First-principles data

With r2SCAN, we obtain for CdZnSi2As4 [No. 82] (+1% (100) biaxial strain) a frequency of the lowest Γ-point optical mode (negative values denote imaginary frequencies) of 64.30 cm^-1. With MACE-MPA-0 (machine-learned potential), we obtain for Ni5GaP [No. 123] a frequency of the lowest Γ-point optical mode (negative values denote imaginary frequencies) of 126.0 cm^-1. With GFN1-xTB (tight binding), we obtain for MoSSe [No. 8] (remark: doubtful: it relaxed to a cell whose proportions differ from the given one's by over 8%) a frequency of the lowest Γ-point optical mode (negative values denote imaginary frequencies) of 94.91 cm^-1. With PBEsol, we obtain for Cu2CdSiS2Te2 [C2] (+2% uniaxial strain along [001], other dimensions held) a frequency of the lowest Γ-point optical mode (negative values denote imaginary frequencies) of 50.82 cm^-1. With HSE06, we obtain for K2ZnSnBi2 [No. 156] a frequency of the lowest Γ-point optical mode (negative values denote imaginary frequencies) of 13.75 cm^-1. Calculations on Cu2CdSiSSe3 [No. 8] (+0.8% [100] uniaxial strain) with PET-MAD-S 1.6+D3(BJ) (machine-learned potential) yield a frequency of the lowest Γ-point optical mode (negative values denote imaginary frequencies) of 42.89 cm^-1. With MEAM (force field), we obtain for CoPd5 [No. 189] a frequency of the lowest Γ-point optical mode (negative values denote imaginary frequencies) of 113.1 cm^-1. Calculations on CdHgSe2 [No. 123] with HSEsol yield a frequency of the lowest Γ-point optical mode (negative values denote imaginary frequencies) of 40.46 cm^-1. With PET-OMat-S+D3(BJ) (machine-learned potential), we obtain for InGaS3 [No. 36] (-1.5% (010) biaxial strain) a frequency of the lowest Γ-point optical mode (negative values denote imaginary frequencies) of 38.81 cm^-1. With r2SCAN, we obtain for Sn2Si2CGe3 [No. 38] (-4.5% [001] uniaxial strain, lateral dimensions fixed) a frequency of the lowest Γ-point optical mode (negative values denote imaginary frequencies) of 48.01 cm^-1. With PBEsol, we obtain for CdZn5S4Se2 [No. 156] (sheared by +2.25% between the [11-20] and [1-100] axes) a frequency of the lowest Γ-point optical mode (negative values denote imaginary frequencies) of 28.57 cm^-1. With LDA, we obtain for BaCd2N2 [No. 164] a frequency of the lowest Γ-point optical mode (negative values denote imaginary frequencies) of 91.28 cm^-1.